Calculations on Y2O2(O2) (No. 12) with an optimally tuned hybrid with spin-orbit coupling yield a calculated bandgap of 7.03 eV. With r2SCAN, we obtain for La8Mg2In (No. 12) a CIELAB lightness of 86, a redness (a*) of -1, a yellowness (b*) of 2 and a CIELAB chroma C* of 2. Calculations on cubic TbHg(111) on cubic C(111) with r²SCAN+rVV10 yield a shortest distance across the interface of 2.26 Å. With an independent-particle absorption spectrum (r²SCAN, shifted to G0W0's gap), we obtain for Mg2HgTe3 (No. 9) a calculated blueshift of the optical absorption onset from the electronic band gap of 0.03 eV, a birefringence at a wavelength of 589 nm of 0.053 and a n(589 nm) of 2.71.